DFT results

Crystal	Space group	Method	Result
Mg2AgGa7	P-4m2	DFT-r2SCAN	energy above hull (E_hull) 78 meV/atom; crystal binding energy relative to isolated atoms 2.64 eV atom⁻¹; density of states at the Fermi energy 0.25 per eV per atom; γ_bare 5.9 mJ/(mol K²); ρ_calc 5.65 g/cm3
Sc2RuPdGa4	Amm2	DFT-r2SCAN	energy above hull (E_hull) 38 meV/atom; crystal binding energy relative to isolated atoms 4.40 eV atom⁻¹; density of states at the Fermi energy 0.63 per eV per atom; γ_bare 12.00 mJ/(mol K²); ρ_calc 7.16 g/cm3
Rh2TiIn	P4/mmm	DFT-r2SCAN	energy above hull (E_hull) 39 meV/atom; crystal binding energy relative to isolated atoms 5.23 eV atom⁻¹; density of states at the Fermi energy 0.58 per eV per atom; γ_bare 5.44 mJ/(mol K²); ρ_calc 9.74 g/cm3
Hf2TiNi3PdAs4	Pm	DFT-r2SCAN	energy above hull (E_hull) 9 meV/atom; crystal binding energy relative to isolated atoms 5.06 eV atom⁻¹; density of states at the Fermi energy 0.11 per eV per atom; γ_bare 3.0 mJ/(mol K²); ρ_calc 9.36 g/cm3; energy of formation including the spin-orbit interaction -0.792 eV atom⁻¹